According to r²SCAN+U, Rb2TlFeO4 in I-4, no. 82 has a calculated smallest direct gap of 1.74 eV and a calculated E$_g$ (with SOC) of 1.68 eV.

At the HSE06 level, NH$_4$BeF$_3$ in P2$_1$/c shows a calculated smallest direct gap of 9.22 eV and a calculated E$_g$ (with SOC) of 9.19 eV.

According to HSE06, PbGaBrCl$_2$ in P2$_1$/m has a calculated smallest direct gap of 3.78 eV, a calculated E$_g$ (with SOC) of 3.10 eV and a calculated direct band gap with SOC of 3.19 eV.

According to GW (G0W0 from r²SCAN), Mg$_5$Se$_4$S in Immm has a calculated smallest direct gap of 3.64 eV, a quasi-particle pole strength at the valence band top of 0.80, a Z$_{CBM}$ of 0.82, a calculated E$_g$ (with SOC) of 3.54 eV and a calculated direct band gap with SOC of 3.60 eV.

At the HSE06 level, Ce$_4$TiO$_4$Te$_4$ in C2/m shows a calculated smallest direct gap of 0.49 eV.

According to GW (G0W0 from r²SCAN), fluorite-type SrF$_2$ has a calculated smallest direct gap of 11.20 eV, a quasi-particle pole strength at the valence band top of 0.81, a Z$_{CBM}$ of 0.90, a calculated E$_g$ (with SOC) of 11.09 eV and a calculated direct band gap with SOC of 11.17 eV.

According to HSE06, Tl$_2$YPuS$_4$ in P2/m has a calculated smallest direct gap of 2.27 eV.

According to HSE06, C$_{12}$H$_{14}$O$_2$ in P$\bar{1}$ has a calculated smallest direct gap of 5.70 eV and a calculated E$_g$ (with SOC) of 5.68 eV.